First-principles data

[r2SCAN] tetragonal In₃IrZr₁₂ (P4/mmm): In 5p orbital occupancy per atom = 2.5, occupied In 5p band centre relative to E_F = -2.27 eV
[r2SCAN] ZrNiPdSn (F-43m): Sn 5s orbital occupancy per atom = 1.3, occupied Sn 5s band centre relative to E_F = -8.59 eV, Sn 5p orbital occupancy per atom = 3.1, occupied Sn 5p band centre relative to E_F = -3.74 eV
[r2SCAN] tetragonal GaPt₅Ti (P4/mmm): Ga 4p orbital occupancy per atom = 2.4, occupied Ga 4p band centre relative to E_F = -3.85 eV
[r2SCAN+U] trigonal HfNiO₆Te (P3̄1c): Ni 3d orbital occupancy per atom = 8.2, occupied Ni 3d band centre relative to the VBM = -2.67 eV, Hf 5d orbital occupancy per atom = 1.6, occupied Hf 5d band centre relative to the VBM = -3.39 eV, Te 5s orbital occupancy per atom = 0.7, occupied Te 5s band centre relative to the VBM = -9.36 eV